Calculated properties

At the r2SCAN level, PdZrF6 (space group No. 163) (temperature: 300 K) shows a wavenumber below which vibrational modes carry 50% of the heat current of 44 cm-1 and a wavenumber below which vibrational modes carry 90% of the heat current of 122 cm-1.
According to r2SCAN, YAgSeS (space group No. 35) (temperature: 300 K) has a wavenumber below which vibrational modes carry 50% of the heat current of 32 cm-1 and a wavenumber below which vibrational modes carry 90% of the heat current of 136 cm-1.
According to r2SCAN, Ca2MgS3 (space group No. 164) (temperature: 300 K) has a wavenumber below which vibrational modes carry 50% of the heat current of 124 cm-1 and a wavenumber below which vibrational modes carry 90% of the heat current of 227 cm-1.
At the r2SCAN level, CuNb2O6 (space group Pbcn) (at 300 K) shows a wavenumber below which vibrational modes carry 50% of the heat current of 71 cm-1 and a wavenumber below which vibrational modes carry 90% of the heat current of 219 cm-1.
According to r2SCAN, KSmP2S6 (space group No. 4) (temperature: 600 K) has a wavenumber below which vibrational modes carry 50% of the heat current of 30 cm-1 and a wavenumber below which vibrational modes carry 90% of the heat current of 58 cm-1.
According to r2SCAN, ordered W0.875Mo0.125 (space group No. 229) (temperature: 600 K) has a wavenumber below which vibrational modes carry 50% of the heat current of 121 cm-1 and a wavenumber below which vibrational modes carry 90% of the heat current of 171 cm-1.
At the r2SCAN level, rhodium tetrafluoride (space group No. 43) (temperature: 600 K) shows a wavenumber below which vibrational modes carry 50% of the heat current of 47 cm-1 and a wavenumber below which vibrational modes carry 90% of the heat current of 100 cm-1.
According to r2SCAN, Tm(SeO3)Cl (space group No. 62) (temperature: 600 K) has a wavenumber below which vibrational modes carry 50% of the heat current of 45 cm-1 and a wavenumber below which vibrational modes carry 90% of the heat current of 174 cm-1.
According to r²SCAN+rVV10, KLaSiS4 (space group No. 4) (temperature: 300 K) has a wavenumber below which vibrational modes carry 50% of the heat current of 32 cm-1 and a wavenumber below which vibrational modes carry 90% of the heat current of 194 cm-1.
At the r2SCAN level, NiCr2Se4 (space group No. 12) (temperature: 300 K) shows a wavenumber below which vibrational modes carry 50% of the heat current of 67 cm-1 and a wavenumber below which vibrational modes carry 90% of the heat current of 133 cm-1.
According to r2SCAN, CaMg2WN4 (space group No. 31) (temperature: 300 K) has a wavenumber below which vibrational modes carry 50% of the heat current of 61 cm-1 and a wavenumber below which vibrational modes carry 90% of the heat current of 181 cm-1.
According to r²SCAN+U, Mg2FeTeO6 (space group P1) (at 600 K) has a wavenumber below which vibrational modes carry 50% of the heat current of 81 cm-1 and a wavenumber below which vibrational modes carry 90% of the heat current of 172 cm-1.
According to r2SCAN, CeEr3S6 (space group P21/m) (at 300 K) has a wavenumber below which vibrational modes carry 50% of the heat current of 42 cm-1 and a wavenumber below which vibrational modes carry 90% of the heat current of 100 cm-1.
At the r²SCAN+U level, calcite-type iron borate (temperature: 300 K) shows a wavenumber below which vibrational modes carry 50% of the heat current of 127 cm-1 and a wavenumber below which vibrational modes carry 90% of the heat current of 267 cm-1.
According to r2SCAN, CuGeAsS (space group No. 160) (temperature: 300 K) has a wavenumber below which vibrational modes carry 50% of the heat current of 45 cm-1 and a wavenumber below which vibrational modes carry 90% of the heat current of 101 cm-1.
According to r2SCAN, rhombohedral sodium niobate (space group No. 161) (temperature: 300 K) has a wavenumber below which vibrational modes carry 50% of the heat current of 93 cm-1 and a wavenumber below which vibrational modes carry 90% of the heat current of 326 cm-1.